DFT results

anti-ThCr2Si2-type La2BiO2, O 1s core electrons, reference: IrO2, in space group 136
functional: r²SCAN
Fermi-referenced E_B: 529.62 eV
chemical shift of the core level: -0.38 eV
core-level binding energy shift due to initial-state effects: -1.23 eV
final-state contribution to the core-level shift: 0.85 eV

F-43m ZnTe(100) on Pnma LaAsTe(101)
functional: r²SCAN+rVV10
separation work: 0.49 J/m2
shortest nearest-neighbor distance across the interface: 2.65 angstrom
interface dipole Δ: 0.88 eV